DFT results

We ran r2SCAN with HSE06 band edges on $\mathrm{C_{O}}$ in CsOH (space group Pnma, orthorhombic) (remark: further charges may be stable) and found that its 0–0 transition energy for hole capture starting from charge state +1 is 3.19 eV, its relaxation energy for hole capture in charge state +1 is 1.04 eV, its mean energy of the phonons coupled to hole capture by a centre of charge +1 is 89 meV, its classical activation barrier to radiationless hole capture at a centre of charge +1 is 1.11 eV, its emission maximum assuming radiative hole capture by a center of charge +1 is 2.15 eV and its emission FWHM at 300 K for hole capture in charge state +1 is 0.74 eV. We ran r2SCAN meta-GGA on Ni4SnAs3 (space group Imm2) and found that its density of states at the Fermi level is 0.41 per eV per atom. When $\mathrm{Dy_{Cd}}$ in Cu$_2$CdSnSe$_2$S$_2$ (space group C2, monoclinic) (in the growth limit that most favours this defect) is calculated with r2SCAN with HSE06 band edges, the formation energy with the Fermi level at midgap is 1.11 eV. When PtCrSbO$_6$ (space group P4$_2$nm, tetragonal) is calculated with r2SCAN+U and PBEsol+U, the highest longitudinal piezoelectric constant e is 0.09 C/m², the maximum longitudinal piezoelectric coefficient d$_{33}$* is 0.3 pC/N, the largest shear piezoelectric strain coefficient is 0.7 pC/N, the magnitude of d$_h$ is 0.1 pC/N, the longitudinal piezoelectric g constant maximised over direction is 3.0 mV m/N and the largest squared thickness coupling factor is 0.0 %. When HfCuAu2 (space group Pmmn) is calculated with r2SCAN meta-GGA, the formation energy from the elements is -0.41 eV atom⁻¹. When IrSi$_3$P$_2$ (space group P1, triclinic) is calculated with r2SCAN meta-GGA (remark: signs depend on the cell's orientation), the linear electro-optic coefficient r$_{43}$ is -0.14 pm/V, the linear electro-optic coefficient r$_{51}$ is -0.11 pm/V, the linear electro-optic coefficient r$_{32}$ is -0.10 pm/V, the linear electro-optic coefficient r$_{42}$ is -0.09 pm/V, the linear electro-optic coefficient r$_{13}$ is 0.06 pm/V and the linear electro-optic coefficient r$_{23}$ is 0.04 pm/V. We ran r2SCAN meta-GGA on CaMgRh$_2$Ge$_2$ (space group P$\bar{3}$m1, trigonal) and found that its bulk modulus is 84 GPa. We ran r2SCAN meta-GGA on Sc$_6$Ge$_2$As$_3$Te (space group C2/m, monoclinic) and found that its average Bader charge of Sc is 1.62 e, its average Bader charge of Ge is -1.68 e, its average Bader charge of As is -1.70 e and its average Bader charge of Te is -1.27 e.